Calculated properties

K2FeAlO4 (Pca2_1, No. 29) by r²SCAN+U => unit cell volume 959.4 Å³, number of formula units Z 8
SiGe (Pmm2) by DFT-LDA => unit-cell volume (8 atoms) 164.8 Å³
RbLiHgTe (F-43m, No. 216) by HSE => volume of the unit cell (16 atoms) 522.9 Å³, volume per atom 32.68 Å³
Ba2IrH2 (I4/mmm, No. 139) by r²SCAN+D3 => unit cell volume 252.3 Å³, number of atoms in the cell 10
Sr7ZnAl16Si16O64 (P1, No. 1) by DFT-LDA => volume of the unit cell (104 atoms) 1369 Å³
TaNbVC2N (Pm, No. 6) by GGA-PBEsol => volume of the unit cell (12 atoms) 130.2 Å³, volume per atom 10.85 Å³
Ti2TaSb (P4/mmm, No. 123) by MACE-MPA-0 (machine-learned potential) => unit-cell volume 72.65 Å³, number of atoms in the cell 4, volume per atom 18.16 Å³
MgIrZn (I4mm, No. 107) by GGA-PBEsol => conventional cell volume (6 atoms) 88.18 Å³
Be2Ge2As3P (C2, No. 5) by r²SCAN+rVV10 => cell volume V 304.6 Å³, number of atoms in the cell 16
CoNiB (P4/mbm, No. 127) by r²SCAN => unit cell volume (12 atoms) 102.8 Å³, volume per atom 8.570 Å³
alpha-SeO2 by r²SCAN+D4 => volume of the conventional unit cell 351.7 Å³, number of atoms in the cell 24
Y3Sc7 (C2/m, No. 12) by r²SCAN => volume of the conventional unit cell (Z = 2) 546.9 Å³
MgIn2S4 (I-42m, No. 121) by r²SCAN => unit cell volume 356.0 Å³, number of atoms in the cell 14
BaRh2Ga3 (Cmcm, No. 63) by r²SCAN => conventional cell volume (24 atoms) 467.3 Å³, volume per atom 19.47 Å³
In2GaAlN4 (Cm, No. 8) by GGA-PBEsol => unit-cell volume 210.3 Å³, number of atoms in the cell 16
Ce2Mn2Cu15 (R-3m, No. 166) by GGA-PBE => unit cell volume (hexagonal axes, Z = 3) 816.8 Å³, volume per atom 14.33 Å³